DFT results

crystal & space group & system & functional & remark & result \\
\hline
strontium magnesium rhenium oxide (Sr$_{2}$MgReO$_{6}$) & #12 & - & r2SCAN & - & Re 5d orbital occupancy per atom 4.1; centroid of the occupied Re 5d PDOS (E$_{F}$ = 0) -6.50 eV; O 2p orbital occupancy per atom 5.1; centroid of the occupied O 2p PDOS (E$_{F}$ = 0) -4.65 eV \\
SrIr2In2 & I4/mmm & - & r2SCAN & - & median phonon energy weighted by contribution to the resistivity at 77 K 8.3 meV \\
V$_{4}$Ru$_{4}$Rh$_{5}$ intermetallic & #87 & - & r2SCAN & - & ε$_{2}$^inter(0.5 eV) 153; ε$_{2}$^inter(0.75 eV) 94; ε$_{2}$^inter(1 eV) 73; ε$_{2}$^inter(1.25 eV) 64; ε$_{2}$^inter(1.5 eV) 63; ε$_{2}$^inter(2 eV) 50 \\
ScNbNi$_{2}$Sn$_{2}$ intermetallic & #160 & - & r2SCAN & - & energy separation between the two highest valence bands 0.00 eV \\
Ti2TaIn & P4/mmm & - & r2SCAN & - & ε$_{2}$^inter(0.5 eV) 47; ε$_{2}$^inter(0.75 eV) 49; ε$_{2}$^inter(1 eV) 28; ε$_{2}$^inter(1.25 eV) 21; ε$_{2}$^inter(1.5 eV) 23; ε$_{2}$^inter(2 eV) 21 \\
Co2PrB2 & I4/mmm & - & r2SCAN & - & σ$_{abs}$/V for a small spherical nanoparticle in water at λ = 400–700 nm 20 μm²/μm³; σ$_{abs}$/V for a small spherical nanoparticle in water at λ = 700–1350 nm 5.7 μm²/μm³ \\
Li3BN2 & P21/c & Ce on Li's site, site 4e at 0.25 0.52 0.5, in the growth that favours it most & r2SCAN with HSE06 band edges & further charges may be stable & formation energy ΔE$_{f}$ with the Fermi level at the center of the bandgap 2.21 eV \\
V$_{3}$Si$_{2}$O$_{8}$ & #7 & - & r2SCAN+U and HSE06 & - & maximum longitudinal piezoelectric stress coefficient 1.26 C/m2; largest longitudinal piezoelectric modulus d 6.2 pC/N; maximum shear piezoelectric coefficient d 11.8 pC/N; magnitude of d$_{h}$ 0.3 pC/N; maximum g$_{33}$ over all directions 28.7 mV m/N; (k_t²)_max 2.1 % \\
LiCeP4O12 & C2/c & - & r2SCAN+U & - & formation energy -2.8 eV per atom \\
Pd$_{3}$Sb$_{2}$Se$_{2}$ & #12 & - & r2SCAN & - & V$_{zz}$ at the Se nucleus 3.35 ×10²¹ V/m²; EFG asymmetry parameter η at the Se site 0.73 \\
potassium lithium beryllium fluoride (KLiBeF$_{4}$) & #173 & - & r2SCAN & - & shear modulus G 18.4 GPa; elastic modulus (E) 47.6 GPa; negative ratio of transverse to axial strain 0.29; ρ 2.32 g/cm^3; bulk modulus 37.8 GPa; elastic anisotropy index Aᵁ 0.32 \\
lithium barium rhenium nitride (LiBa$_{2}$ReN$_{4}$) & #11 & N self-interstitial ($\mathrm{N_{i}}$), in the growth limit that most favours this defect & r2SCAN with HSE06 band edges & - & E$_{f}$(q = +1, E$_{F}$ = E$_{VBM}$) 1.29 eV; E$_{f}$(q = 0, E$_{F}$ = E$_{VBM}$) 2.57 eV; E$_{f}$(q = -1, E$_{F}$ = E$_{VBM}$) 4.74 eV \\